Calculated properties

Crystal, Space group, Theory, Unit cell volume (Z = 4) [Å³], Volume per atom [Å³]
cubic Al12Y, Fm-3m, PET-MAD-S 1.6 (machine-learned potential), 1294, 24.88